## LiEu2(CN2)I3 in Fd-3m
r2SCAN results
C11: 66.9 GPa
C12: 23.3 GPa
C44: 14.4 GPa

## HfZrCu2Ge4 in P4mm
r2SCAN results
C11: 221 GPa
C12: 85.6 GPa
C13: 90.6 GPa
C33: 185 GPa
C44: 93.6 GPa
C66: 96.6 GPa

## YCuHfS4 in Imma, no. 74
r2SCAN results
C44: 40.9 GPa
C55: 44.6 GPa
C66: 28.0 GPa

## Rb2Mg(SO4)2·6H2O in P21/c
r2SCAN results
C11: 38.2 GPa
C12: 20.1 GPa
C13: 22.6 GPa
C22: 45.2 GPa
C23: 14.6 GPa
C33: 42.4 GPa

## Fe2Pd6Ga in Fmmm
r2SCAN results
C11: 236 GPa
C12: 166 GPa
C13: 109 GPa
C22: 188 GPa
C23: 164 GPa
C33: 233 GPa

## CaGa4O7 in C2/c, no. 15
r2SCAN results
C46: 11.2 GPa

## Ba2Au2Bi in Immm, no. 71
r²SCAN+rVV10 results
C44: 12.1 GPa
C55: 27.7 GPa
C66: 19.7 GPa

## Ba2Pt6SnP in C2/m, no. 12
r2SCAN results
C44: 49.1 GPa
C55: 24.0 GPa
C66: 43.2 GPa
C15: 4.9 GPa
C25: -15.1 GPa
C35: 9.7 GPa

## Nd2As4O9 in P-1, no. 2
r2SCAN results
C24: -7.8 GPa
C25: 2.5 GPa
C26: -1.7 GPa
C34: -7.9 GPa
C35: 10.0 GPa
C36: -1.7 GPa

## Ti5Mo in P-1, no. 2
r2SCAN results
C45: -2.4 GPa
C46: 1.8 GPa
C56: 4.4 GPa

## K2CaCdP2 in Ibam, no. 72
r²SCAN+rVV10 results
C44: 10.7 GPa
C55: 25.9 GPa
C66: 14.2 GPa

## ThRu2Si2 in I4/mmm
r2SCAN results
C11: 301 GPa
C12: 155 GPa
C13: 104 GPa
C33: 259 GPa
C44: 95.7 GPa
C66: 137 GPa

## Ca2LaAg9 in R-3m, no. 166
r2SCAN results
C11: 100 GPa
C12: 58.5 GPa
C13: 53.3 GPa
C33: 115 GPa
C44: 20.3 GPa
C14: 4.3 GPa

## C11H11AgN2O3S in P-1, no. 2
r²SCAN+rVV10 results
C11: 81.2 GPa
C12: 10.6 GPa
C13: 12.6 GPa
C22: 18.9 GPa
C23: 16.0 GPa
C33: 19.0 GPa

## Sr2NiRhSn4 in Amm2
r2SCAN results
C44: 23.7 GPa
C55: 26.3 GPa
C66: 56.1 GPa

## Zr4SiC2 in Cmcm
r2SCAN results
C11: 275 GPa
C12: 127 GPa
C13: 108 GPa
C22: 269 GPa
C23: 112 GPa
C33: 277 GPa